{"compound": "K2Mn3(AsO4)3", "space_group": "C2/c", "method": "r²SCAN+U", "energy above the ground-state hull [meV per atom]": 0.0, "D(EF) [per eV per atom]": 0.05, "band-structure Sommerfeld coefficient γ_band [mJ/(mol K²)]": 2.4, "theoretical density [g/cm^3]": 4.22, "measured": "density = 4.28 g/cm³ (directly measured density)"}